When trigonal SnGeSi₄ (P3m1, no. 156) is calculated with PET-OMAD-S (machine-learned potential) (remark: without LO-TO splitting), the highest zone-center phonon is 479 cm-1.

When a niobium-on-tin substitution complexed with an aluminum-on-tin substitution (Nb_Sn–Al_Sn) in rutile SnO₂ is calculated with PBE0, the transition level above valence band (+1/0) is 0.77 eV.

We ran r²SCAN on monoclinic Ag₂SrTeO₆ (P2₁/c, no. 14) and found that its energy above hull is 76 meV/atom, its cohesive energy is 3.85 eV/atom, its density is 6.43 g/cm³ and its formation energy with spin-orbit coupling is -1.158 eV/atom.

When double perovskite RuLa₂LiO₆ is calculated with HSE06, the calculated band gap is 2.55 eV.

When the 121Sb Mössbauer spectrum of orthorhombic ScSr₂Sb₂ (Ibam, no. 72) is calculated with r2SCAN+rVV10, the isomer shift against InSb (Sb) is 1.49 mm/s, the quadrupole coupling (Sb) is -3.53 mm/s, the field gradient Vzz (Sb) is 8.05 ×10²¹ V/m² and the field gradient's asymmetry (Sb) is 0.22.

When hexagonal WCoP₂ (P6₃/mmc, no. 194) is calculated with PBEsol, the density of states within about 0.2 eV of the Fermi level is 0.471 states/eV per atom.

When monoclinic MnMg₂Ba₂F₁₀ (C2/m, no. 12) is calculated with r2SCAN+U, the energy above hull is 0.0 meV/atom and the density is 4.57 g/cm³.

When amorphous (SnO₂)₀.₅₂(ZnO)₀.₃₅(WO₃)₀.₁₃ is calculated with r2SCAN+rVV10 (remark: a learned potential made the glass), the density is 6.56 g/cm³.